Computed values

formula & symmetry & method & result \\
\hline
HfO$_{9}$V$_{3}$ & Cc & r2SCAN+DMFT at 600 K with no U on the anions & DMFT absorption onset (α = 5 μm⁻¹) in the insulating state 1.1 eV; fraction of incident solar energy absorbed by the 200 nm insulating layer in DMFT 50 %; absorption coefficient at a wavelength of 633 nm from dynamical mean-field theory 3.8 per μm; reflectivity at 633 nm (DMFT) 11 % \\
CaMnSe$_{2}$ & P$\bar{4}$m2 & r2SCAN+DMFT at 600 K with no U on the anions & DMFT absorption onset (α = 5 μm⁻¹) in the insulating state 3.0 eV; solar-weighted absorptance of a 200 nm layer from dynamical mean-field theory 11.8 %; absorption coefficient at a wavelength of 633 nm from dynamical mean-field theory 0.0 per μm; reflectivity at 633 nm (DMFT) 15 %; paramagnetic-phase gap from DMFT optics 2.3 eV \\